Calculated properties

SrMoFeP₂ [I-4m2, no. 119], uud state by r2SCAN (remark: doubtful) => energy referenced to the calculation started from parallel spins 16.95 meV per Fe atom